Computed values

SrAg2O4 (#88) by r2SCAN meta-GGA → C11 141 GPa, C12 60.8 GPa, C13 79.1 GPa, C33 264 GPa, C44 43.0 GPa, C66 33.5 GPa
ScMn3Pt4 (#51) by r2SCAN meta-GGA → average Bader charge of Sc 1.67 e, average Bader charge of Mn 0.94 e, average Bader charge of Pt -1.12 e